DFT results

At the r2SCAN+rVV10 level, KHg2RuBr8 (P-1) shows a formation energy of -0.72 eV per atom.